CaLaPt [Cmcm] by DFT-r2SCAN → lowest optical phonon at the zone centre (negative if imaginary) 34.77 cm⁻¹
Ta4Nb4NiPd3 [I4mm] by DFT-PBEsol → lowest optical phonon at the zone centre (negative if imaginary) 56.60 cm⁻¹
Sc3Ag2Zn3 [P-62m] by DFT-PBEsol → lowest optical phonon at the zone centre (negative if imaginary) 25.11 cm⁻¹
Fe$_2$BiSbO$_8$ [Immm], ε = +2.4% along [100], all other strain components zero by DFT-r2SCAN → lowest optical phonon at the zone centre (negative if imaginary) 77.30 cm⁻¹